Computed values

r²SCAN run on InBiBa₂O₆ (C2/m, monoclinic) finished: volume of the unit cell = 303.2 Å³, number of atoms in the cell = 20
GGA-PBE run on Cu₃CsS₃ (P-62m, hexagonal) finished: cell volume = 231.0 Å³, number of formula units Z = 1, volume per atom = 33.00 Å³